Computed values

[harmonic phonons (r2SCAN+U, with PBEsol+U's Born charges)] MoCu2O5 (space group C2/m, No. 12): lowest optical phonon at Γ (negative if imaginary) by r2SCAN+U = 61 cm⁻¹, highest phonon at Γ without the LO shift by r2SCAN+U = 948 cm⁻¹, lowest phonon among the waves that double the cell (negative if imaginary) by r2SCAN+U = 30 cm⁻¹, most imaginary phonon (negative, or 0 if there is none) by r2SCAN+U = 0 cm⁻¹, top of the phonon spectrum by r2SCAN+U = 998 cm⁻¹, mean phonon frequency by r2SCAN+U = 358 cm⁻¹